DFT (r2SCAN) gives Hf2WCr3 (R-3m) a number of electrons in occupied 5d states per Hf atom of 3.0, a normalized first moment of the occupied Hf 5d projected density of states about E_F of -1.82 eV, a number of electrons in occupied 5d states per W atom of 5.0, a normalized first moment of the occupied W 5d projected density of states about E_F of -2.35 eV, a number of electrons in occupied 3d states per Cr atom of 5.1 and a normalized first moment of the occupied Cr 3d projected density of states about E_F of -1.73 eV.

HSE06+D3(BJ) predicts that I substituting for Se (site 4 of 4) in HfZrS2Se2 (P3m1) (1 in 16) (remark: doubtful) has a total spin moment m_s of the cell of 0.500 μ_B and a max. atomic spin moment m_s of 0.059 μ_B.

DFT (r2SCAN) gives the CuLaGeN(001) surface (#129) (remark: on (001), nearest to La and N) a r2SCAN energy of NH3 fragments coadsorbed on neighboring sites of -0.95 eV.

PET-MAD-S 1.6 (machine-learned potential) gives InLa7 (#225) (+4.5% uniaxial strain along [110]) (remark: doubtful: this method may have relaxed the cell to another structure than the given one) a lowest zone-center optical phonon frequency (negative if imaginary) of -38.78 cm^-1.

DFT (r2SCAN) gives YMoN2 (Pnma) an interband contribution to ε_2 at 0.5 eV of 10, an interband contribution to ε_2 at 0.75 eV of 11, an interband contribution to ε_2 at 1 eV of 13, an interband contribution to ε_2 at 1.25 eV of 14, an interband contribution to ε_2 at 1.5 eV of 12 and an interband contribution to ε_2 at 2 eV of 10.

r2SCAN+rVV10 with HSE06 band edges predicts that a zirconium-on-scandium substitution in ScYSe3 (#12) (site 2a at 0 0 0) has an unpaired electron count at charge +1 of 0.00 and an unpaired electron count at charge 0 of 1.

r2SCAN+rVV10 with HSE06 band edges predicts that the HfO2(010) [Pbca]/tetragonal BaMoO4(101) heterojunction has an E_v(HfO2) - E_v(BaMoO4) of 1.19 eV and an E_c(HfO2) - E_c(BaMoO4) of 1.67 eV.

DFT (PBEsol) gives Pb3Se4 (#12) (on the lattice of Sn3Se4) a DOS near E_F (about ±0.2 eV) of 0.438 states/eV per atom.